With r2SCAN+rVV10, we obtain for K3TlCl4 (I4/mmm) a calculated direct band gap with SOC of 3.28 eV. Calculations on monoclinic Tm₂CuB₄O₁₀ (P2₁/c) with r2SCAN and HSE06 yield an ε$_∞$ of 3.45, a vibrational part of the static dielectric constant of 6.47, a refr. index of 1.86, a birefringence Δn of 0.053, a R (below E$_g$) of 0.090 and an electronic polarizability α$_e$ of 16.1 Å³ per formula unit. With a search for hops corrected in HSE06 (with a learned potential, which alone relaxed some or all structures), we obtain for Sr$_5$Cr$_2$O$_7$ (Immm) (ion: Cu, by: interstitial, directions: 1) (remark: here with no correction for the supercell's size) a HSE06 migration barrier of interstitial Cu along the lowest-energy path of 0.58 eV. With HISS, we obtain for the (101̄0) face of hexagonal LaScCu₄ (P6/mmm) (3.7 Å film) a workfunction of 4.21 eV. With HSE06, we obtain for Na$_2$PaNpO$_6$ (P2$_1$/c) a calculated band gap of 3.11 eV. Calculations on NaAlS$_2$ (R$\bar{3}$m) with PBEsol (remark: doubtful; without LO-TO splitting) yield a highest phonon wavenumber at q = 0 (without LO–TO splitting) of 439 cm-1. Calculations on ScHfPd$_2$Al$_4$ (Amm2) with r²SCAN yield a Hf NQCC (absolute value) of 1051 MHz and a highest-frequency Hf NQR line of 215 MHz. With r2SCAN+SOC, we obtain for LiErGe (P$\bar{6}$2m) (remark: The undoped crystal's own electrons and holes change the coefficient by 10 μV/K or more up to 10²⁰ per cm³ at 300 K, up to 10²⁰ at 600 K and up to 10²¹ at 900 K, and the second set's often at heavier doping and lower temperature too. Those values, of which some even have their sign reversed, hang on the overlap, and on giving electrons and holes the same relaxation time. r2SCAN can close a real gap. In the DFT code and without spin-orbit coupling, HSE06 gives these bands no gap) an intrinsic a-axis conductivity normalised by the relaxation time τ at room temperature of 7.2 ×10¹⁸ per Ω m s, an intrinsic a-axis conductivity normalised by the relaxation time τ at 600 K of 9.0 ×10¹⁸ per Ω m s, an intrinsic a-axis conductivity normalised by the relaxation time τ at 900 K of 11 ×10¹⁸ per Ω m s, an intrinsic c-axis conductivity per unit relaxation time (σ$_c$/τ) at room temperature of 29 ×10¹⁸ per Ω m s, an intrinsic c-axis conductivity per unit relaxation time (σ$_c$/τ) at T = 600 K of 40 ×10¹⁸ per Ω m s and an intrinsic c-axis conductivity per unit relaxation time (σ$_c$/τ) at T = 900 K of 52 ×10¹⁸ per Ω m s.